| Crystal | Symmetry | Method | Remark | Result |
|---|---|---|---|---|
| Mg$_2$TiAl | F222 | SCAN | doubtful: the run may have ended in a false, metastable or unconverged electronic or spin state | net moment 0.00 μB/formula unit |
| GdZnI5 | #85 | r²SCAN | - | total magnetic moment 0.00 μB/formula unit |
| YVOSe$_2$ | C2/m | r²SCAN | - | magnetic moment per formula unit 2.0 μB |
| AlWO$_4$ | C2/m | r²SCAN | - | magnetic moment 0.00 μB per formula unit |